Simulation summary

Q: What does revPBE give for fcc Ag?
A: The unit cell volume (4 atoms) is 73.65 Å³.

Task: estimate the r2SCAN meta-GGA result for Al11 Au4 Mg5 (#12).
Answer: unit cell volume 1447 Å³ and number of atoms in the cell 80

Task: estimate the r²SCAN+rVV10 result for C1 Mn5 P2 (#53).
Answer: unit cell volume 412.5 Å³, number of formula units Z 4 and volume per atom 12.89 Å³

Q: What does MACE-MPA-0 (machine-learned potential) give for δ1-MoN?
A: The unit cell volume (Z = 1) is 19.84 Å³.

Q: What does r²SCAN+rVV10 give for Mn1 Np1 Te4 Tl2 (#10)?
A: The unit cell volume is 259.1 Å³ and the number of atoms in the cell is 8.

Task: estimate the PET-MAD-S 1.6 (machine-learned potential) result for As2 La4 Nb1 Te1 (#10).
Answer: unit cell volume 242.2 Å³ and number of formula units Z 1

Task: estimate the r2SCAN meta-GGA result for Pt2Sn (I4/mmm).
Answer: unit cell volume 115.6 Å³ and number of atoms in the cell 6

Q: What does OFR2 give for Al2 C1 S1 (#122)?
A: The unit cell volume is 243.0 Å³ and the number of formula units Z is 4.

Q: What does r²SCAN+rVV10 give for In2 Na1 Se4 Tl1 (#187)?
A: The unit cell volume is 202.6 Å³, the number of atoms in the cell is 8 and the volume per atom is 25.33 Å³.

Task: estimate the GGA-PBE result for Al1 As4 In4 P1 (#107).
Answer: unit cell volume 456.1 Å³, number of formula units Z 2 and volume per atom 22.80 Å³

Q: What does GFN1-xTB (tight binding) give for Ir8 Zr1 (#139)?
A: The unit cell volume is 298.5 Å³ and the number of formula units Z is 2.

Task: estimate the r2SCAN meta-GGA result for Bi1 Cl2 K1 O4 S1 (#19).
Answer: unit cell volume (Z = 4) 716.8 Å³

Q: What does rev-vdW-DF2 give for Ta4WVC6 (P3m1)?
A: The unit cell volume (12 atoms) is 126.7 Å³ and the volume per atom is 10.56 Å³.

Q: What does r2SCAN meta-GGA give for Cu3 Ir1 Mg4 (#123)?
A: The unit cell volume (Z = 1) is 120.3 Å³.

Task: estimate the HISS+SOC result for Ag1 Au1 Mg6 (#139).
Answer: unit cell volume (Z = 2) 321.4 Å³ and volume per atom 20.09 Å³

Q: What does GGA-PBEsol give for Hf1 N1 Pt1 Zr1 (#187)?
A: The unit cell volume is 121.2 Å³, the number of atoms in the cell is 8 and the volume per atom is 15.15 Å³.

Q: What does r2SCAN meta-GGA give for MgScCu2 (P63/mmc)?
A: The unit cell volume is 132.3 Å³ and the number of formula units Z is 2.

Q: What does r2SCAN meta-GGA give for Li1 Mg1 O2 Rb1 (#12)?
A: The unit cell volume (20 atoms) is 277.8 Å³.

Q: What does GGA-PBEsol give for Ga7 Zr1 (#225)?
A: The unit cell volume (32 atoms) is 554.0 Å³.

Q: What does DFT-LDA give for SrCaAuCu (Amm2)?
A: The unit cell volume (8 atoms) is 197.8 Å³ and the volume per atom is 24.73 Å³.

Task: estimate the mBEEF result for Co2 Rh1 Ti1 (#123) (remark: doubtful: a missing or small moment may come from starting with too little spin, or none).
Answer: unit cell volume (4 atoms) 47.87 Å³ and volume per atom 11.97 Å³

Task: estimate the GGA-PBE result for Co2 Fe1 In1 Se4 (#24).
Answer: unit cell volume 723.2 Å³ and number of atoms in the cell 32

Task: estimate the r²SCAN+rVV10 result for Rb2 S3 Si1 (#12).
Answer: unit cell volume (24 atoms) 696.5 Å³

Task: estimate the MACE-MPA-0+D3(BJ) (machine-learned potential) result for Ca3 In2 O6 (#139).
Answer: unit cell volume (22 atoms) 326.4 Å³ and volume per atom 14.84 Å³

Q: What does r2SCAN meta-GGA give for Ba2 In1 Sr8 (#12)?
A: The unit cell volume (Z = 2) is 1165 Å³.

Task: estimate the r²SCAN+U result for Ba6Cm2Mo3O18 (#148).
Answer: unit cell volume (hexagonal axes, 174 atoms) 2692 Å³

Task: estimate the GGA-PBEsol result for Ge2 Hf1 Sn1 (#115).
Answer: unit cell volume (4 atoms) 114.1 Å³

Task: estimate the r2SCAN meta-GGA result for Fe1 Ge4 Mn3 U2 (#129).
Answer: unit cell volume 361.0 Å³, number of atoms in the cell 20 and volume per atom 18.05 Å³

Q: What does r2SCAN meta-GGA give for Ga3AlP2As2 (Fmm2)?
A: The unit cell volume is 687.9 Å³ and the number of formula units Z is 4.

Q: What does vdW-DF2 give for Br2 Li2 O1 Rb2 (#139)?
A: The unit cell volume (14 atoms) is 360.3 Å³.

Task: estimate the GGA-PBEsol result for C3 In1 Lu1 N6 (#146).
Answer: unit cell volume (hexagonal axes, 33 atoms) 482.4 Å³

Task: estimate the r²SCAN+rVV10 result for Ca1 Sn1 (#63).
Answer: unit cell volume (Z = 4) 239.2 Å³